First-principles data

Q: What does LDA give for CaMgIn (space group No. 62)?
A: The average DOS within approximately ±0.4 eV of the Fermi level is 0.631 states/eV per atom.

Q: What does OFR2 give for Ca2Mg3ZnIn (space group No. 2)?
A: The average DOS within approximately ±0.4 eV of the Fermi level is 0.520 states/eV per atom.